r2SCAN+rVV10 run on SrCeCuSe4 (P2_1/m, No. 11) finished: maximum spin moment within an atomic sphere = 0.63 μB
r2SCAN+rVV10 run on CdBe4Te5 (P-4m2, No. 115) finished: crystal density = 5.31 g/cm3, energy above the convex hull of competing phases = 35 meV atom⁻¹, cohesion energy = 3.38 eV per atom